DFT results

Within SevenNet-0 (machine-learned potential), HfSiO4 (R-3m, #166) is found to have a unit cell volume (hexagonal axes) of 170.3 Å³, a number of atoms in the cell of 18 and a volume per atom of 9.461 Å³.
Within r²SCAN+D3(BJ), C6H6N4O2 (P-1, #2) (remark: doubtful: the cell isn't fully relaxed) is found to have a unit-cell volume of 323.6 Å³ and a number of atoms in the cell of 36.
Rb2NaTeH (P4/mmm, #123) was studied in r2SCAN meta-GGA, where its unit-cell volume (Z = 1) equals 157.5 Å³ and its volume per atom equals 31.51 Å³.
Within PET-OMAD-S (machine-learned potential), HfZrTi2Ni4Si4 (Cm) (remark: doubtful: it relaxed to a cell whose proportions differ from the given one's by over 8%) is found to have a volume of the unit cell (24 atoms) of 341.9 Å³ and a volume per atom of 14.25 Å³.